Simulation summary

Compound & Functional & Remark & Result \\
\hline
CsCl-type TbMg(110) on top of cubic TiN(100), coincidence cell 2 & r2SCAN+rVV10 & - & work of separation 2.06 J/m²; shortest distance across 2.19 Å; contact potential 0.841 eV \\
tetragonal WSi$_{2}$(001) on top of CaF2-type NiSi$_{2}$(111) & r2SCAN+rVV10 & - & work of separation 2.75 J/m²; shortest distance across 2.27 Å; contact potential -0.04 eV \\
Cs2PtCl6 (111) [Fm-3m]/InSe (0001) [P6_3/mmc] interface & r2SCAN+rVV10 & - & work of separation 0.20 J/m²; shortest distance across 3.55 Å; interface dipole -0.29 eV \\
Sc(0001)/LiF(001) (rock salt type) interface & r2SCAN+rVV10 & this method failed a lab check: a work of adhesion's change between two substrates & work of separation 0.45 J/m²; work of adhesion (at most twice the metal's surface energy) 0.45 J/m²; contact angle 134 degrees \\
W(110)/Ta$_{2}$C(01−12) (anti-CdI2 type) interface & r2SCAN+rVV10 & - & work of separation 4.34 J/m²; work of adhesion (at most twice the metal's surface energy) 4.34 J/m²; contact angle 83.7 degrees; spacing 2.07 Å \\
GaSe(0001) (P6$_{3}$/mmc) on top of SiO$_{2}$(101) (P4$_{1}$2$_{1}$2) & r2SCAN+rVV10 & - & work of separation 0.47 J/m²; shortest distance across 2.50 Å; interface dipole -2.61 eV \\
Fm-3m Cu(110) on R3m BaTiO3(11-20) & r2SCAN+rVV10 & this method failed a lab check: work of separation & work of separation 1.03 J/m² \\
monoclinic Cu$_{2}$GeS$_{3}$(010) on top of cubic AlP(110) & r2SCAN+rVV10 & - & work of separation 1.89 J/m²; shortest distance across 2.25 Å; interface dipole 0.395 eV \\
Ce(001)/Ta$_{2}$C(01−11) (anti-CdI2 type) interface & r2SCAN+rVV10 & - & work of separation 3.12 J/m²; work of adhesion (at most twice the metal's surface energy) 2.92 J/m²; contact angle 0 degrees; spacing 2.47 Å \\
orthorhombic V$_{3}$B$_{4}$(001) on top of orthorhombic AlGaN$_{2}$(010) [wurtzite (10-10)] & r2SCAN+rVV10 & this method failed a lab check: work of separation & work of separation 3.04 J/m² \\
Al(001)/MgB-terminated MgB$_{2}$(10−14) (aluminium diboride type) interface & r2SCAN+rVV10 & - & work of separation 1.93 J/m²; work of adhesion (at most twice the metal's surface energy) 1.93 J/m²; contact angle 52 degrees; spacing 1.79 Å \\
orthorhombic SrBi$_{2}$Ta$_{2}$O$_{9}$(100) on top of cubic Si(100) & r2SCAN+rVV10 & - & work of separation 2.97 J/m²; shortest distance across 1.63 Å; interface dipole -1.78 eV \\
tetragonal Pt$_{2}$Si(112) on top of cubic K$_{2}$O(111) & r2SCAN+rVV10 & this method failed a lab check: work of separation & work of separation 0.670 J/m² \\
tetragonal BaTiO$_{3}$(100) on top of tetragonal SnF$_{4}$(001) & r2SCAN+rVV10 & - & work of separation 0.58 J/m²; shortest distance across 2.18 Å; interface dipole -0.78 eV \\
hexagonal Ti(10-10) on top of SnSe(010) (Cmcm) & r2SCAN+rVV10 & this method failed a lab check: work of separation & work of separation 2.61 J/m² \\
rutile-type RuO$_{2}$(110) on top of orthorhombic Rb$_{2}$ZnCl$_{4}$(010) & r2SCAN+rVV10 & this method failed a lab check: work of separation & work of separation 0.68 J/m² \\